Calculated properties

Compound, Method, Shortest interatomic distance across the interface [angstrom]
Nb3Pt(100) covered by niobium arsenide (001), r2SCAN+rVV10, 2.50